When a dilute solid solution of hafnium in Ca4Ni3C5 in No. 12 is calculated with DFT-r2SCAN (remark: it replaces Ca; with a chemical potential of -0.28 eV for the replaced atom), the solution energy E_sol (elemental solute reference) is 0.55 eV.
We ran DFT-r2SCAN on a dilute La solute in L12 FePt3 in Pm-3m (remark: it replaces Fe; with a chemical potential of -0.96 eV for the replaced atom) and found that its solution energy E_sol (elemental solute reference) is -1.71 eV.